Simulation summary

crystal  symmetry  functional  result
trigonal Y2ZrRh3  P-3m1, No. 164  r2SCAN  partial DOS of Y 4d states at E_F per eV and Y atom 0.32; partial DOS of Zr 4d states at E_F per eV and Zr atom 0.64; partial DOS of Rh 4d states at E_F per eV and Rh atom 0.55
cubic LaAgAu2  Fm-3m, No. 225  r2SCAN  partial DOS of La 5d states at E_F per eV and La atom 0.74; partial DOS of La 4f states at E_F per eV and La atom 0.079; partial DOS of Ag 4d states at E_F per eV and Ag atom 0.027; partial DOS of Au 5d states at E_F per eV and Au atom 0.033
La3Co3Ga  Cmcm  r2SCAN  partial DOS of La 5d states at E_F per eV and La atom 0.53; partial DOS of La 4f states at E_F per eV and La atom 0.075; partial DOS of Co 3d states at E_F per eV and Co atom 0.47; partial DOS of Ga 4s states at E_F per eV and Ga atom 0.029; partial DOS of Ga 4p states at E_F per eV and Ga atom 0.50
rhombohedral Au4Zn2In  R-3m, No. 166  r2SCAN  partial DOS of Au 5d states at E_F per eV and Au atom 0.069; partial DOS of Zn 3d states at E_F per eV and Zn atom 0.006; partial DOS of In 5s states at E_F per eV and In atom 0.13; partial DOS of In 5p states at E_F per eV and In atom 0.37
monoclinic Li2MnVSe4  P2/m, No. 10  r2SCAN  partial DOS of Mn 3d states at E_F per eV and Mn atom 0.38; partial DOS of V 3d states at E_F per eV and V atom 0.82; partial DOS of Se 4p states at E_F per eV and Se atom 0.34
hexagonal Y6RhAl2  P-62m, No. 189  r2SCAN  partial DOS of Y 4d states at E_F per eV and Y atom 0.92; partial DOS of Rh 4d states at E_F per eV and Rh atom 0.33; partial DOS of Al 3p states at E_F per eV and Al atom 0.69
Ir2Si  Fm-3m  r2SCAN  partial DOS of Ir 5d states at E_F per eV and Ir atom 0.93; partial DOS of Si 3p states at E_F per eV and Si atom 0.22
orthorhombic Sr2AgAu  Pmc21, No. 26  r2SCAN  partial DOS of Sr 4d states at E_F per eV and Sr atom 0.56; partial DOS of Ag 4d states at E_F per eV and Ag atom 0.024; partial DOS of Au 5d states at E_F per eV and Au atom 0.034
tetragonal ordered Sr0.5Ca0.5Au  P4/mmm, No. 123  r2SCAN  partial DOS of Sr 4d states at E_F per eV and Sr atom 0.87; partial DOS of Ca 3d states at E_F per eV and Ca atom 0.63; partial DOS of Au 5d states at E_F per eV and Au atom 0.050
monoclinic La3Ni2Sn4  C2/m, No. 12  r2SCAN  partial DOS of La 5d states at E_F per eV and La atom 0.79; partial DOS of La 4f states at E_F per eV and La atom 0.067; partial DOS of Ni 3d states at E_F per eV and Ni atom 0.90; partial DOS of Sn 5s states at E_F per eV and Sn atom 0.021; partial DOS of Sn 5p states at E_F per eV and Sn atom 0.36
Y3NiAl2  Pnma  r2SCAN  partial DOS of Y 4d states at E_F per eV and Y atom 0.82; partial DOS of Ni 3d states at E_F per eV and Ni atom 0.44; partial DOS of Al 3p states at E_F per eV and Al atom 0.57
hexagonal Ba2SrSi6  P6/mmm, No. 191  r2SCAN  partial DOS of Ba 5d states at E_F per eV and Ba atom 0.54; partial DOS of Sr 4d states at E_F per eV and Sr atom 0.46; partial DOS of Si 3p states at E_F per eV and Si atom 0.35
tetragonal DyNiSb2  P4/nmm, No. 129  r2SCAN  partial DOS of Dy 5d states at E_F per eV and Dy atom 0.51; partial DOS of Ni 3d states at E_F per eV and Ni atom 0.78; partial DOS of Sb 5s states at E_F per eV and Sb atom 0.031; partial DOS of Sb 5p states at E_F per eV and Sb atom 0.37
monoclinic PtTe5  P2/m, No. 10  r2SCAN+rVV10  partial DOS of Pt 5d states at E_F per eV and Pt atom 0.19; partial DOS of Te 5s states at E_F per eV and Te atom 0.019; partial DOS of Te 5p states at E_F per eV and Te atom 0.25
Pd5CuAg4  P4/mmm  r2SCAN  partial DOS of Pd 4d states at E_F per eV and Pd atom 0.46; partial DOS of Cu 3d states at E_F per eV and Cu atom 0.26; partial DOS of Ag 4d states at E_F per eV and Ag atom 0.059
NbCrSi4  C2/m  r2SCAN  partial DOS of Nb 4d states at E_F per eV and Nb atom 0.74; partial DOS of Cr 3d states at E_F per eV and Cr atom 0.81; partial DOS of Si 3p states at E_F per eV and Si atom 0.081
FeNi2Rh  I-4m2  r2SCAN  partial DOS of Fe 3d states at E_F per eV and Fe atom 0.46; partial DOS of Ni 3d states at E_F per eV and Ni atom 0.82; partial DOS of Rh 4d states at E_F per eV and Rh atom 0.60
monoclinic La6AsP5  C2/m, No. 12  r2SCAN+rVV10  partial DOS of La 5d states at E_F per eV and La atom 0.009; partial DOS of La 4f states at E_F per eV and La atom 0.004; partial DOS of As 4s states at E_F per eV and As atom 0.00; partial DOS of As 4p states at E_F per eV and As atom 0.021; partial DOS of P 3p states at E_F per eV and P atom 0.016
FeCoRh6  P4/mmm  r2SCAN  partial DOS of Fe 3d states at E_F per eV and Fe atom 0.35; partial DOS of Co 3d states at E_F per eV and Co atom 0.68; partial DOS of Rh 4d states at E_F per eV and Rh atom 0.82
orthorhombic Rh3Au2In8  Cmmm, No. 65  r2SCAN  partial DOS of Rh 4d states at E_F per eV and Rh atom 0.49; partial DOS of Au 5d states at E_F per eV and Au atom 0.092; partial DOS of In 5s states at E_F per eV and In atom 0.076; partial DOS of In 5p states at E_F per eV and In atom 0.27
orthorhombic TiMo2  Fmmm, No. 69  r2SCAN  partial DOS of Ti 3d states at E_F per eV and Ti atom 1.28; partial DOS of Mo 4d states at E_F per eV and Mo atom 0.59
hexagonal Sc3Ir2Ga3  P-62m, No. 189  r2SCAN  partial DOS of Sc 3d states at E_F per eV and Sc atom 0.43; partial DOS of Ir 5d states at E_F per eV and Ir atom 0.37; partial DOS of Ga 4s states at E_F per eV and Ga atom 0.027; partial DOS of Ga 4p states at E_F per eV and Ga atom 0.46
tetragonal Ta5Cu4Si4  I4/m, No. 87  r2SCAN  partial DOS of Ta 5d states at E_F per eV and Ta atom 0.46; partial DOS of Cu 3d states at E_F per eV and Cu atom 0.075; partial DOS of Si 3p states at E_F per eV and Si atom 0.091
tetragonal Ba2Rh4Sn3Bi  P-4m2, No. 115  r2SCAN  partial DOS of Ba 5d states at E_F per eV and Ba atom 0.44; partial DOS of Rh 4d states at E_F per eV and Rh atom 0.68; partial DOS of Sn 5s states at E_F per eV and Sn atom 0.059; partial DOS of Sn 5p states at E_F per eV and Sn atom 0.41; partial DOS of Bi 6s states at E_F per eV and Bi atom 0.040; partial DOS of Bi 6p states at E_F per eV and Bi atom 0.56
orthorhombic La2Ni2Rh  Immm, No. 71  r2SCAN  partial DOS of La 5d states at E_F per eV and La atom 0.70; partial DOS of La 4f states at E_F per eV and La atom 0.085; partial DOS of Ni 3d states at E_F per eV and Ni atom 0.72; partial DOS of Rh 4d states at E_F per eV and Rh atom 0.60
orthorhombic Ti2Co3Ir3  Pmmm, No. 47  r2SCAN  partial DOS of Ti 3d states at E_F per eV and Ti atom 0.41; partial DOS of Co 3d states at E_F per eV and Co atom 0.70; partial DOS of Ir 5d states at E_F per eV and Ir atom 0.52
tetragonal Ni12As5  I4/m, No. 87  r2SCAN  partial DOS of Ni 3d states at E_F per eV and Ni atom 0.62; partial DOS of As 4s states at E_F per eV and As atom 0.049; partial DOS of As 4p states at E_F per eV and As atom 0.35
tetragonal TiNb14In  P4/mmm, No. 123  r2SCAN  partial DOS of Ti 3d states at E_F per eV and Ti atom 1.24; partial DOS of Nb 4d states at E_F per eV and Nb atom 1.00; partial DOS of In 5s states at E_F per eV and In atom 0.044; partial DOS of In 5p states at E_F per eV and In atom 0.35
orthorhombic CsCe2NiS5  Immm, No. 71  r2SCAN  partial DOS of Ce 5d states at E_F per eV and Ce atom 0.031; partial DOS of Ce 4f states at E_F per eV and Ce atom 3.42; partial DOS of Ni 3d states at E_F per eV and Ni atom 0.13; partial DOS of S 3p states at E_F per eV and S atom 0.099
charge-disproportionated calcium ferrate(IV)  -  r2SCAN+U  partial DOS of Ca 3d states at E_F per eV and Ca atom 0.002; partial DOS of Fe 3d states at E_F per eV and Fe atom 0.062; partial DOS of O 2p states at E_F per eV and O atom 0.072
tetragonal MoFe3  P4/mmm, No. 123  r2SCAN  partial DOS of Mo 4d states at E_F per eV and Mo atom 0.71; partial DOS of Fe 3d states at E_F per eV and Fe atom 0.39
rhombohedral ordered YTe0.75Se0.25  R-3m, No. 166  r2SCAN+rVV10  partial DOS of Y 4d states at E_F per eV and Y atom 0.71; partial DOS of Te 5s states at E_F per eV and Te atom 0.006; partial DOS of Te 5p states at E_F per eV and Te atom 0.067; partial DOS of Se 4p states at E_F per eV and Se atom 0.037